{"compound": "AgMg₃Pt₂", "space_group": "Cmmm", "method": "r²SCAN", "nearest-neighbour Mg–Pt distance [angstrom]": 2.68, "nearest-neighbour Mg–Ag distance [angstrom]": 2.76}
{"compound": "NiRh₂Se₂", "space_group": "Ibam", "method": "r²SCAN", "Bader volume averaged over Ni sites [Å3]": 10.6, "Bader volume averaged over Rh sites [Å3]": 15.4, "Bader volume averaged over Se sites [Å3]": 17.0}
{"compound": "Magnéli phase O₁₁Ti₆", "system": "substitutional Bi impurity at the Ti site (site 5 of 6), 1/12 substitution", "method": "r²SCAN", "substitution energy E_sub [eV]": 5.95}
{"compound": "Ga₃MnPt₁₂", "space_group": "P4/mmm", "method": "r²SCAN", "Fermi-level DOS projected onto Mn 3d orbitals (per eV per Mn atom)": 0.35, "Fermi-level DOS projected onto Pt 5d orbitals (per eV per Pt atom)": 0.84, "Fermi-level DOS projected onto Ga 4s orbitals (per eV per Ga atom)": 0.10, "Fermi-level DOS projected onto Ga 4p orbitals (per eV per Ga atom)": 0.092}
{"compound": "AsCa₂ClMg₂S₂", "space_group": "Imm2", "method": "r2SCAN+D3(BJ)", "hole effective mass (harmonic mean over directions) [m_0]": 0.579}
{"compound": "Ag₂F₆Mn", "space_group": "P4₂/mnm", "method": "r2SCAN+U shifted to the HSE06 gap", "long-wavelength refractive index": 1.93, "high-frequency dielectric constant ε∞": 3.72, "refractive index at 589 nm": 2.18, "long-wavelength refractive-index anisotropy": 0.103, "birefringence (λ = 589 nm)": 0.225, "direct absorption onset at α = 1 μm⁻¹ [eV]": 2.75}
{"compound": "BaCuSi2P3", "space_group": "P21/m", "method": "r²SCAN", "remark": "without LO-TO splitting", "highest Γ-point phonon frequency [cm⁻¹]": 516}
{"compound": "CaGeHNi", "space_group": "P4/nmm", "method": "r²SCAN", "Bader volume averaged over Ca sites [Å3]": 13.5, "Bader volume averaged over Ni sites [Å3]": 14.5, "Bader volume averaged over Ge sites [Å3]": 22.4, "Bader volume averaged over H sites [Å3]": 10.8}
{"compound": "K6AmO6", "space_group": "R-3", "method": "r2SCAN shifted to the HSE06 gap", "long-wavelength refractive index": 1.81, "high-frequency dielectric constant ε∞": 3.28, "refractive index at 589 nm": 1.90, "long-wavelength refractive-index anisotropy": 0.035, "birefringence (λ = 589 nm)": 0.082, "direct absorption onset at α = 1 μm⁻¹ [eV]": 2.26}
{"compound": "HfMg₅Pt₆", "space_group": "Cmmm", "method": "r²SCAN", "electronic density of states N(EF) with SO coupling [per eV per atom]": 0.23, "atomisation energy per atom including spin-orbit effects [eV atom⁻¹]": 4.72}
{"compound": "Rb2BaIrO5", "space_group": "Immm", "method": "HSE", "calculated bandgap [eV]": 1.91}
{"compound": "AuBaSi₃Y", "space_group": "Fmmm", "method": "r²SCAN", "unscreened free-carrier plasma energy ħω_p [eV]": 2.73, "lowest principal unscreened plasma frequency [eV]": 2.17, "lowest plasmon excitation energy [eV]": 12.56, "total solar absorptance of an opaque surface [%]": 53, "luminous transmittance of a 10 nm thick film [%]": 23, "spectral width of the indefinite-permittivity range [eV]": 0.00}
{"compound": "AgBiOS", "space_group": "P4/nmm", "system": "holes", "method": "HSE06+SOC", "Seebeck coefficient at 600 K and a carrier concentration of 1e+18 cm⁻³ [μV K⁻¹]": 674, "Seebeck coefficient at 600 K and a carrier concentration of 1e+19 cm⁻³ [μV K⁻¹]": 476, "Seebeck coefficient at 600 K and a carrier concentration of 1e+20 cm⁻³ [μV K⁻¹]": 282, "Seebeck coefficient at 600 K and a carrier concentration of 1e+21 cm⁻³ [μV K⁻¹]": 118}
{"compound": "Bi₂In₂OS₅", "space_group": "P1", "method": "r²SCAN", "mean electronic dielectric constant ε∞": 8.897, "zero-frequency electronic refractive index (directional average)": 2.983}
{"compound": "C28H30O2S2", "space_group": "P-1", "system": "at 3 GPa", "method": "r2SCAN+D3(BJ)", "hole effective mass (harmonic mean over directions) [m_0]": 1.574}
{"compound": "CrO₄Ru", "space_group": "P2/c", "method": "r2SCAN+U", "magnetization M [μB/atom]": 0.00}